Calculated properties

r2SCAN run on monoclinic SrSO3 in P2_1/m, No. 11 finished: E_f = -2.4 eV/atom [observed: SrSO3 (phase not stated): formation enthalpy -1177 kJ/mol, or -2.44 eV/atom (298 K)]
PBEsol run on cubic MgAuPtAl in F-43m, No. 216 finished: E_f = -0.7 eV/atom
r2SCAN run on tetragonal Ti2NbIn in P4/mmm, No. 123 finished: bulk modulus K = 107 GPa
vdW-DF3-opt2 run on orthorhombic CeSi in Pnma, No. 62 finished: E_f = -0.6 eV/atom
r²SCAN+rVV10 run on triclinic AgTa2F12 in P-1, No. 2, (100) slab, F termination above 2 F finished: average surface stress (f_xx + f_yy)/2 (positive in tension) = 0.1 N/m
HSE06 run on rhombohedral Na2Pb3S4 in R-3m, No. 166 finished: theoretical minimum direct band gap = 1.50 eV, theoretical E_g^SOC = 1.07 eV
r2SCAN run on La3Cu3Sb4 in I-43d, at 300 K finished: median speed of heat-carrying phonons = 2.2 km/s
r2SCAN run on orthorhombic Sr2IrSi3 in Fmmm, No. 69, (111) slab, 2 Si termination above 2 Sr finished: outward displacement of the outermost Si atoms relative to the slab centre = -0.17 angstrom
r²SCAN+rVV10 with HSE06 band edges run on orthorhombic AlGaN2(010) [wurtzite (10-10)]/tetragonal TbPO4(110) (remark: 4f levels left out) finished: VBO (film relative to the substrate) = 2.03 eV, CBO (film relative to the substrate) = -1.49 eV
r²SCAN+rVV10 with HSE06 band edges run on hexagonal BaAgAs in P6_3/mmc, No. 194, O on the As site (O_As) finished: E(1+/0) - E_VBM = 0.28 eV, E_CBM - E(1+/0) = 0.41 eV, E(0/1-) - E_VBM = 0.45 eV, E_CBM - E(0/1-) = 0.24 eV
r2SCAN run on tetragonal Ni5GeSn in P4/mmm, No. 123 finished: ρ = 8.865 g/cm3, avg. NN distance r_NN = 2.470 angstrom, lattice parameter a = 3.591 angstrom, c lattice constant = 7.043 angstrom, mean distance d_avg of the 8 nearest atoms from the Sn site = 2.579 angstrom
rVV10 run on triclinic C28H26Pb2 in P-1, No. 2 finished: bulk modulus K = 12 GPa